First-principles data

| Compound | Symmetry | Functional | Resistivity times mean free path along worst axis [×10⁻¹⁶ Ω m²] |
|---|---|---|---|
| LaNi$_2$Ge$_2$ | P4/nmm, tetragonal | r2SCAN | 22.0 |